Simulation summary

| Formula | Symmetry | System | Method | ΔE<sub>f</sub> [eV] |
|---|---|---|---|---|
| hexagonal Zr<sub>4</sub>SnPN<sub>2</sub> | P-6m2 | v<sub>Sn</sub><sup>×</sup> defect, 32-atom cell, μ<sub>i</sub> = μ<sub>i</sub>(pure element) | r2SCAN+D3(BJ) | 2.38 |
| tetragonal HfGaAl<sub>2</sub> | I4/mmm | Hf<sub>Al</sub><sup>×</sup> defect, 36-atom cell, μ<sub>i</sub> = μ<sub>i</sub>(pure element) | GGA-PBEsol | 1.18 |
| Cd6S2SeTe3 | P3m1 | neutral Se-on-Te antisite (site 1 of 3), 36-atom cell, from the pure elements | DFT-LDA | -0.43 |
| Si7C3Ge4 | Cm | neutral Ge-on-Si antisite (site 3 of 7), 42-atom cell, from the pure elements | r2SCAN meta-GGA | 0.36 |